Simulation summary

Calculations on stillwellite-type strontium borophosphate with derived from DFT (r2SCAN) yield a band gap of the r2SCAN starting point for G0W0 of 6.28 eV.
With derived from DFT (r2SCAN), we obtain for Cd2BaO3 (#59) a band gap of the r2SCAN starting point for G0W0 of 1.02 eV.